{"formula": "Ba3SnP3", "sg": "P2_1/c", "case": "holes", "xc": "r²SCAN+SOC", "remark": "The undoped crystal's own electrons and holes change the coefficient by 10 μV/K or more up to 10¹⁸ per cm³ at 900 K, and the second set's often at heavier doping and lower temperature too. Those values hang on the gap, and on giving electrons and holes the same relaxation time. r2SCAN usually makes a gap too narrow. HSE06 gives these bands a gap of 1.37 eV", "thermopower S with 1e+18 carriers/cm³ at 900 K [μV K⁻¹]": 571, "thermopower S with 1e+19 carriers/cm³ at 900 K [μV K⁻¹]": 448, "thermopower S with 1e+20 carriers/cm³ at 900 K [μV K⁻¹]": 254, "thermopower S with 1e+21 carriers/cm³ at 900 K [μV K⁻¹]": 76}
{"formula": "terbium orthotantalate (TbTaO4)", "sg": "P2/c", "case": "electrons", "xc": "HSE06 hybrid DFT", "thermopower S with 1e+18 carriers/cm³ at 900 K [μV K⁻¹]": -764, "thermopower S with 1e+19 carriers/cm³ at 900 K [μV K⁻¹]": -566, "thermopower S with 1e+20 carriers/cm³ at 900 K [μV K⁻¹]": -368, "thermopower S with 1e+21 carriers/cm³ at 900 K [μV K⁻¹]": -180}
{"formula": "In4As3P", "sg": "P-43m", "case": "holes", "xc": "r²SCAN+SOC", "remark": "The undoped crystal's own electrons and holes change the coefficient by 10 μV/K or more up to 10¹⁸ per cm³ at 600 K and up to 10¹⁹ at 900 K, and the second set's often at heavier doping and lower temperature too. Those values, of which some even have their sign reversed, hang on the gap, and on giving electrons and holes the same relaxation time. r2SCAN usually makes a gap too narrow. HSE06 gives these bands a gap of 0.57 eV", "thermopower S with 1e+18 carriers/cm³ at 900 K [μV K⁻¹]": -88, "thermopower S with 1e+19 carriers/cm³ at 900 K [μV K⁻¹]": 295, "thermopower S with 1e+20 carriers/cm³ at 900 K [μV K⁻¹]": 258, "thermopower S with 1e+21 carriers/cm³ at 900 K [μV K⁻¹]": 115}
{"formula": "monoclinic argentic oxide", "case": "electrons", "xc": "r²SCAN+SOC", "remark": "The undoped crystal's own electrons and holes change the coefficient by 10 μV/K or more up to 10¹⁹ per cm³ at 300 K, up to 10²⁰ at 600 K and up to 10²¹ at 900 K, and the second set's often at heavier doping and lower temperature too. Those values hang on the gap, and on giving electrons and holes the same relaxation time. r2SCAN usually makes a gap too narrow. HSE06 gives these bands a gap of 0.84 eV", "thermopower S with 1e+18 carriers/cm³ at 900 K [μV K⁻¹]": -65, "thermopower S with 1e+19 carriers/cm³ at 900 K [μV K⁻¹]": -70, "thermopower S with 1e+20 carriers/cm³ at 900 K [μV K⁻¹]": -106, "thermopower S with 1e+21 carriers/cm³ at 900 K [μV K⁻¹]": -142}